First-principles data

AgCdInS3 in Cm, Sr on Ag's site, in the growth that favours it most / r²SCAN+rVV10 with HSE06 band edges / formation energy with Fermi level at valence band top (charge +1) 0.55 eV / formation energy with Fermi level at valence band top (charge 0) 1.78 eV
hexagonal HfBaSi3O9 in P-6c2, no. 188, O vacancy, 6k site at (0.42, 0.28, 0.25) / r²SCAN with HSE06 band edges / transition level above valence band (+2/0) 2.64 eV / transition level below conduction band (+2/0) 3.84 eV / transition level above valence band (0/-1) 6.11 eV / transition level below conduction band (0/-1) 0.37 eV
BaZrxGe1−xO3 (x = 0.75)/PbZrO3 heterostructure (substrate: PbZrO3(001)) / a dielectric-dependent hybrid + spin-orbit coupling (remark: this method failed a lab check: barrier for electrons) / electron barrier from the first layer into the second -0.800 eV
orthorhombic Sr2MnGaO5 (strontium manganese gallium oxide) in Fmmm, no. 69 / r²SCAN+U / electrons per atom (filled shells, O 2p) 5.2 / band centre from the valence band top (filled shells, O 2p) -1.92 eV